First-principles data

Q: What does hybrid DFT (HSE06) give for In3N [Pm-3m]?
A: The magnetic moment is 0.00 μB/formula unit.

Q: What does PBE+U give for Cr$_2$O$_{10}$P$_2$Sr [Fddd] (remark: another spin order may be lower)?
A: The total magnetic moment is 4.00 μB per formula unit.

Task: estimate the rSCAN result for Al$_2$CoO$_4$ [Fd$\bar{3}$m].
Answer: magnetic moment 0.00 μB per formula unit

Task: estimate the DFT (r2SCAN) result for Pd$_{14}$PtTe [Amm2].
Answer: M$_{tot}$ 3.57 μB per formula unit

Task: estimate the r2SCAN+U result for Co$_2$KO$_4$Tl [I$\bar{4}$].
Answer: magnetic moment per formula unit 0.00 μB

Task: estimate the DFT-LDA result for VNi [Pm-3m].
Answer: magnetic moment per formula unit 0.00 μB

Task: estimate the r2SCAN+U result for F$_6$MnTl$_2$ [Fm$\bar{3}$m].
Answer: magnetic moment per formula unit 0.00 μB

Task: estimate the HSEsol result for Ga$_3$GdO$_6$ [C2/m] (remark: another spin order may be lower).
Answer: magnetic moment per formula unit 7.0 μB

Q: What does hybrid DFT (HSE06) give for CrMn2Pd [Fm-3m] (remark: doubtful)?
A: The net moment per formula unit is 5.17 μB.

Q: What does DFT (PBE) give for F$_4$KTl [I4$_1$/a]?
A: The total spin moment is 0.00 μB/formula unit.

Q: What does r2SCANh give for hexagonal La$_2$O$_3$?
A: The magnetic moment is 0.00 μB per formula unit.

Task: estimate the hybrid DFT (HSE06) result for AlLiO$_4$Si [I$\bar{4}$].
Answer: magnetic moment 0.00 μB/formula unit

Task: estimate the DFT (PBEsol) result for HfO$_8$Ta$_2$Ti [Cmm2] (remark: another spin order may be lower).
Answer: M$_{tot}$ 1.68 μB per formula unit

Q: What does r2SCAN+rVV10 give for HgTe$_3$Zn$_2$ [Cc]?
A: The magnetic moment is 0.00 μB/formula unit.

Task: estimate the DFT (r2SCAN) result for Na$_{14}$Ni$_2$O$_9$ [P$\bar{3}$] (remark: another spin order may be lower).
Answer: total spin moment 4.05 μB per formula unit

Q: What does DFT (PBE) give for AlLiS$_2$ [Ibam]?
A: The magnetic moment per formula unit is 0.00 μB.